Formula & Space group & Case & Functional & Remark & Unpaired electrons (charge +2) & Unpaired electrons (charge +1) & Unpaired electrons (charge 0) \\
\hline
In$_3$AlSb$_4$ & P$\bar{4}$3m & Sb on the In site & r2SCAN+rVV10 with HSE06 band edges & further charges may be stable & 0.00 & 1 & 0.00 \\